{"compound": "CsRbNaIrCl6", "space_group": "F-43m", "method": "HSE", "remark": "doubtful: it includes the strain energy of another functional's geometry", "excess enthalpy over a mechanical mixture of Fm-3m Rb2NaIrCl6 and Fm-3m Cs2NaIrCl6 [meV/atom]": 1.118}